According to r²SCAN, Ti2Ni9Ru (space group P4/mmm) has a unit cell volume of 137.8 Å³, a number of atoms in the cell of 12 and a volume per atom of 11.48 Å³.
At the MACE-MPA-0 (machine-learned potential) level, monoclinic MgO6Zn5 (space group Cm, No. 8) shows a unit cell volume (24 atoms) of 296.8 Å³.